1. Ni₂V₄O₉ (space group Cc): Boltzmann equation in the hybrid HSE06 (remark: without scattering by spins) ratio of the best direction's lattice thermal conductivity to the worst's at 300 K by the Boltzmann equation in HSE06 1.34, lattice thermal conductivity in its worst direction at 300 K by the Boltzmann equation in HSE06 7.20 W/(m K), mean lattice thermal conductivity in HSE06 at 300 K 8.53 W/(m K)